Computed values

Within r²SCAN+rVV10, Bi2MnSe4 in C2/m, #12 is found to have a calculated bandgap of 1.00 eV. TlAg2NiF8 in P2/m, #10 was studied in r²SCAN+U shifted to the HSE06 gap, where its long-wavelength refractive index equals 2.83, its optical permittivity ε_opt equals 8.02, its n at 589 nm equals 1.84, its birefringence in the long-wavelength limit equals 2.335, its Δn at 589 nm equals 0.920 and its direct absorption edge (α = 1 μm⁻¹) equals 0.51 eV. Ti2SnS3Se3 in P3m1 was studied in LAK (remark: doubtful: differences from other cells or methods may come from unequal k-meshes, smearings or other settings), where its electronic density of states near the Fermi level (within about 0.2 eV) equals 0.109 states/eV per atom. Within DFT-HSE06, Ca on Zr's site next to Cl on O's site in monoclinic ZrO2 in P21/c (remark: the host may rearrange around Ca_Zr–Cl_O(+3); Ca_Zr–Cl_O(+3) may not be converged; the host may rearrange around Ca_Zr–Cl_O(+2); a lower state of Ca_Zr–Cl_O(+2) may be missing) is found to have an E(3+/2+) - E_VBM of 0.52 eV and an E_CBM - E(3+/2+) of 4.69 eV. Ni2TaAl in P6_3/mmc, #194 was studied in DFT-r2SCAN, where its plasma frequency ωp equals 2.54 eV, its Fermi-surface rms average of vF equals 2.70 ×10⁵ m/s, its electrical resistivity times electron MFP equals 23.7 ×10⁻¹⁶ Ω m², its smallest principal plasma frequency equals 2.20 eV, its maximum plasma frequency equals 2.70 eV and its ρ0λ along the best axis equals 21.9 ×10⁻¹⁶ Ω m². KMo5SeS9 in P-1, #2 was studied in DFT-r2SCAN, where its bulk modulus B equals 32 GPa. MoP (10-11) (P-6m2) on top of Cu2HgSiSe4 (110) (Pmn2_1) was studied in r²SCAN+rVV10, where its minimum distance across the interface d_min equals 2.25 angstrom and its interfacial dipole equals -0.10 eV. MgNbCo2 in P4/mmm, #123 was studied in AM05, where its electronic density of states near the Fermi level (within about 0.2 eV) equals 0.881 states/eV per atom, its spin polarization ratio near the Fermi energy equals 24.13 % and its maximum atom-resolved spin moment equals 0.293 μB. A film, in (100) orientation, of Pt2ZnGa2 (thickness t ≈ 14 Å (ordered-cell indices), Sn substitution at the outermost Ga sites) was studied in DFT-PBEsol, where its electronic density of states near the Fermi level (within about 0.2 eV) equals 0.288 states/eV per atom. In3PAsSb in P3m1, #156 was studied in HISS, where its calculated bandgap equals 0.27 eV. Within DFT-r2SCAN, Zr2IrIn in P4/mmm, #123 is found to have an average Zr Bader charge of 1.32 e, an average Ir Bader charge of -1.78 e and an average In Bader charge of -0.86 e. Y2AsP in P4/mmm was studied in DFT-r2SCAN, where its calculated bandgap equals 0.00 eV. C3H9ClSn in P2_1/m, #11 (at 1 GPa) was studied in r²SCAN+D3(BJ), where its conduction-band effective mass equals 0.61 m_e. Within r²SCAN with HSE06 band edges, a native Al interstitial in LuAG (Lu3Al5O12) (remark: further charges may be stable) is found to have an E(3+/2+) - E_VBM of 4.94 eV, an E_CBM - E(3+/2+) of 1.70 eV, an E(2+/+) - E_VBM of 5.38 eV and an E_CBM - E(2+/+) of 1.26 eV. Within DFT-r2SCAN, Li4CaO in P4/nmm, #129 is found to have a magnetic moment of 0.00 μB per atom. Within Boltzmann equation in PET-MAD, on a structure that the potential relaxed and DFT didn't, Cs2WO2F4 in Cm, #8 (temperature: 300) is found to have a MLIP-predicted mean relative line width of the phonon modes at 300 K from the Peierls-Boltzmann equation of 8.10 %.